First-principles data

BaAg3Sb2 [P6/mmm] was studied in r²SCAN, where its unit cell volume (6 atoms) equals 157.5 Å³. Within PBE, TiRuAgGa [I-4m2] is found to have a unit-cell volume (8 atoms) of 123.8 Å³. Within LDA, carbon [R-3m] is found to have a unit cell volume (hexagonal axes, 12 atoms) of 107.4 Å³. Within r²SCAN, Cs2CaCl2IBr [Cmcm] is found to have a cell volume of 1109 Å³, a number of formula units Z of 4 and a volume per atom of 39.61 Å³. V12CuGe3 [Pmmm] was studied in PBEsol, where its cell volume V (16 atoms) equals 206.4 Å³. TiPdSi2 [Pmmm] was studied in r²SCAN, where its unit-cell volume equals 56.12 Å³ and its number of atoms in the cell equals 4. Within r²SCAN, Cs2SrSiO4 [Pca21] is found to have a volume of the unit cell (Z = 8) of 1269 Å³. Ca3Mg [Cmcm] was studied in MEAM (force field), where its unit cell volume equals 592.8 Å³ and its number of atoms in the cell equals 16. Mg3Al4O9 [P-1] was studied in HSE06, where its unit cell volume equals 597.8 Å³ and its number of atoms in the cell equals 64. Within PBE+U, Ba2CrMnO6 [Fm-3m] is found to have a unit-cell volume of 503.2 Å³, a number of atoms in the cell of 40 and a volume per atom of 12.58 Å³. chalcopyrite AGS was studied in r2SCAN+rVV10, where its unit cell volume (Z = 4) equals 339.4 Å³. Within r²SCAN, WNi [P4/nmm] is found to have a unit cell volume (Z = 2) of 52.76 Å³. Within PET-MAD-S 1.6+D3(BJ) (machine-learned potential), Bi2In2Te3S3 [Pm] is found to have a unit cell volume (10 atoms) of 285.8 Å³ and a volume per atom of 28.58 Å³. gallium(III) phosphide [P42/mnm] was studied in PET-OMAD-S (machine-learned potential), where its cell volume (8 atoms) equals 169.4 Å³ and its volume per atom equals 21.18 Å³. Within r²SCAN, Sc2TiZnC [P4/mmm] is found to have a cell volume (5 atoms) of 83.65 Å³. Within PET-OMat-S (machine-learned potential), Sn3As2Se6 [P-3] is found to have a volume of the conventional unit cell of 319.5 Å³, a number of atoms in the cell of 11 and a volume per atom of 29.04 Å³.